First-principles data

DFT-PBEsol run on GeSe2 (space group Pbcn) finished: unit-cell volume (12 atoms) = 272.4 Å³
r²SCAN+U run on Sr2NiIrO6 (space group C2/m) finished: unit cell volume = 243.4 Å³, number of formula units Z = 2, volume per atom = 12.17 Å³
r²SCAN+D3(BJ)-ATM run on K4CdAsP (space group R3m) finished: unit-cell volume (hexagonal axes, 21 atoms) = 764.5 Å³
DFT (LDA) run on Ag2CdGeS4 (space group I-42m) finished: volume of the conventional unit cell (16 atoms) = 347.4 Å³, volume per atom = 21.71 Å³
DFT-r2SCAN run on zircon-type YVO4 finished: cell volume = 320.1 Å³, number of formula units Z = 4
PET-MAD-S 1.6 (machine-learned potential) run on In3AlP4 (space group Cm) finished: cell volume V = 389.0 Å³, number of atoms in the cell = 16, volume per atom = 24.31 Å³
HSE06+D3 run on TiW17Se36 (space group P-6m2) finished: cell volume V (54 atoms) = 1021 Å³
SevenNet-l3i5 (machine-learned potential) run on Y4NbV3Si4 (space group I-42m) finished: volume of the unit cell = 476.8 Å³, number of atoms in the cell = 24, volume per atom = 19.87 Å³
SevenNet-0 (machine-learned potential) run on SrCuPt (space group Imma) finished: volume of the unit cell (12 atoms) = 234.4 Å³
MACE-MPA-0 (machine-learned potential) run on TiReCo4 (space group F-43m) finished: cell volume = 289.5 Å³, number of formula units Z = 4
MACE-MPA-0+D3(BJ) (machine-learned potential) run on CuSbSeTe (space group C2/m) finished: conventional cell volume (Z = 4) = 395.5 Å³
RPBE run on Na2O (space group Pn-3m) finished: cell volume = 135.0 Å³, number of formula units Z = 2
DFT-PBEsol run on LiAlSe2 (space group I-42d) finished: unit cell volume = 366.9 Å³, number of formula units Z = 4
DFT (LDA) run on Ag2CuPSe4 (space group I-4) finished: cell volume = 351.9 Å³, number of formula units Z = 2
r²SCAN+rVV10 run on MnSb2S4 (space group C2/m) finished: unit cell volume = 354.1 Å³, number of atoms in the cell = 14, volume per atom = 25.29 Å³
DFT-PBEsol run on Ga3Al2AsSb4 (space group R3m) finished: unit cell volume (hexagonal axes, 30 atoms) = 829.4 Å³
DFT-r2SCAN run on ZnScF5 (space group C2/c) finished: cell volume (Z = 4) = 375.5 Å³
DFT-r2SCAN run on CdAl4As4S (space group R3m) finished: cell volume (hexagonal axes) = 698.0 Å³, number of formula units Z = 3
DFT-PBEsol run on RuCu8 (space group I4/mmm) finished: cell volume V (18 atoms) = 208.6 Å³, volume per atom = 11.59 Å³
DFT-HSE06 run on K2LiAs (space group Cmcm) finished: volume of the unit cell = 488.6 Å³, number of atoms in the cell = 16, volume per atom = 30.54 Å³
DFT-r2SCAN run on columbite-type MgNb2O6 finished: cell volume = 408.6 Å³, number of atoms in the cell = 36
MS2 run on HfGeO4 (space group P-4m2) finished: cell volume V = 62.77 Å³, number of atoms in the cell = 6
DFT-r2SCAN run on ZrP2 (space group I4/mcm) finished: cell volume V = 210.0 Å³, number of formula units Z = 4, volume per atom = 17.50 Å³
r²SCAN+rVV10 run on Sr3Sc2Bi4 (space group C2/m) finished: cell volume V = 632.0 Å³, number of formula units Z = 2
DFT (LDA) run on CoAl2O4 (space group Fd-3m) finished: conventional cell volume (Z = 8) = 513.8 Å³
PET-OMAD-S (machine-learned potential) run on InAlSb2 (space group R3m) finished: unit cell volume (hexagonal axes) = 381.0 Å³, number of atoms in the cell = 12
PET-OMat-S (machine-learned potential) run on delafossite PdCoO2 finished: cell volume (hexagonal axes) = 126.2 Å³, number of formula units Z = 3
BEEF-vdW run on Mo3Pt (space group P2/m) finished: cell volume (4 atoms) = 63.47 Å³
r²SCAN+D3(BJ) run on WTi2S2Se4 (space group Cm) finished: unit-cell volume = 366.6 Å³, number of formula units Z = 2
r²SCAN+D3(BJ) run on ScAt3 (space group Cmcm) finished: unit cell volume = 649.8 Å³, number of atoms in the cell = 16, volume per atom = 40.61 Å³
DFT-r2SCAN run on Sr2LaNbO6 (space group C2/m) finished: volume of the unit cell = 303.6 Å³, number of formula units Z = 2
PET-OMAD-S (machine-learned potential) run on YScNb3C4 (space group Cm) finished: cell volume V (18 atoms) = 239.0 Å³, volume per atom = 13.28 Å³